Compound, Symmetry, Theory, Result
ZrFeCo4, F-43m, CHGNet 0.3.0 (machine-learned potential), unit-cell volume (24 atoms) 306.5 Å³
PbP2N4, P63, r2SCAN, unit-cell volume 525.4 Å³; number of formula units Z 6
AgPd5, C2/m, r2SCAN, volume of the conventional unit cell (12 atoms) 184.0 Å³
Cu3AsSeS3, R3m, PBEsol, cell volume V (hexagonal axes) 446.3 Å³; number of atoms in the cell 24; volume per atom 18.59 Å³